Computed values

r2SCAN meta-GGA predicts that RbBa2Mg2F9 in R3m, no. 160 has a calculated direct band gap of 8.25 eV.
MACE-MPA-0 (machine-learned potential) predicts that Cs2AgCuBr6 in I4/mmm, no. 139 has a V/N of 34 Å3/atom.
GGA-PBEsol predicts that TlCaSbCl6 in P312 has a V/N of 31 Å3/atom.
r2SCAN meta-GGA predicts that TiCoRhSn in F-43m, no. 216 has a lightness in the CIE L*a*b* color space of 78, a CIELAB red-green coordinate a* of -1, a b* coordinate in CIELAB colour space of 1 and a chroma in the CIE L*a*b* colour space of 2.
r2SCAN meta-GGA predicts that Nb4InSiC2 in P-6m2, no. 187 has a wavelength of the reflectance dip of 720 nm and a reflectivity at the dip of 45 %.
r2SCAN meta-GGA gives yttrium oxide fluoride in Pnma, no. 62 a square root of the per-axis mean-square displacement (MSD) of Y at 298 K of 0.064 angstrom, a square root of the per-axis mean-square displacement (MSD) of O at 298 K of 0.074 angstrom and a square root of the per-axis mean-square displacement (MSD) of F at 298 K of 0.108 angstrom.
GGA-PBEsol predicts that ErOCl in P4/nmm, no. 129 has a calculated band gap of 0.0 eV.
r2SCAN meta-GGA gives CaB2O4 in P63 a m*_DOS (electrons) of 3.1 m₀, an effective DOS Nc (T = 300 K) of 1.4e+20 cm⁻³, an energy distance from the lowest conduction band to the next of 0.07 eV, a valence-band hole effective mass of 7.5 m₀, a density of states effective mass of holes of 4.3 m₀ and an effective density of states in the valence band at 300 K of 2.3e+20 cm⁻³.